B20 CoSi (P213), compare: mixture | RPBE | electronic band gap from the Hammer–Hansen–Nørskov (RPBE) functional: 0.00 eV
Rh₆Ge₂Si (P6̄2m, hexagonal) | DFT (r2SCAN) | volume-specific absorption cross-section σ_abs/V of a small sphere in H₂O (400–700 nm): 17 μm²/μm³ | volume-specific absorption cross-section σ_abs/V of a small sphere in H₂O (700–1350 nm): 3.7 μm²/μm³
CuInGeS4 (I-4) | DFT (r2SCAN) (remark: signs depend on the cell's orientation) | Pockels coefficient r51: -3.68 pm/V | Pockels coefficient r13: -3.46 pm/V | Pockels coefficient r41: -3.24 pm/V | Pockels coefficient r63: -2.96 pm/V
PtHg₄Cl₂ (I4/mmm, tetragonal) | hybrid DFT (HSE06) | computed E_gap with SO coupling: 0.00 eV
Cu(100) [Fm3̄m] on a CdUO₄(010) [Cmmm] substrate | r2SCAN+rVV10 | minimum atom–atom distance between film and substrate: 2.01 Å | interface dipole: -0.308 eV
Sc₄PtNi₂Al (R3̄m, rhombohedral) | DFT-PBEsol | ΔH_f: -0.7 eV per atom
TaCoRuZn (F4̄3m, cubic) | DFT (r2SCAN) | density of states at the Fermi level with spin-orbit coupling: 0.13 per eV per atom | SOC-corrected cohesive energy: 5.22 eV per atom
AgRhF6 (P21/c) | PBEsol+U | static relative permittivity: 9